Computed values

[r²SCAN+rVV10] InCrSe₃ (Pnma): isochoric specific heat at 298 K = 0.291 J/(g K)
[r²SCAN] litidionite (KNaCuSi₄O₁₀): isochoric specific heat at 298 K = 0.712 J/(g K)
[r²SCAN+rVV10] NaGdSe₂ (R3̄m): isochoric specific heat at 298 K = 0.285 J/(g K)
[r²SCAN] BeCN₂ (I4̄2d): isochoric specific heat at 298 K = 1.10 J/(g K)
[r²SCAN] Al₂S₃ (Cc): isochoric specific heat at 298 K = 0.692 J/(g K)
[r²SCAN] monoclinic LiYO₂: isochoric specific heat at 298 K = 0.610 J/(g K)
[r²SCAN+U] NASICON-type MnTi₄(PO₄)₆: isochoric specific heat at 298 K = 0.689 J/(g K)
[r²SCAN] BaZn(CO3)F2 (P63/m): isochoric specific heat at 298 K = 0.488 J/(g K)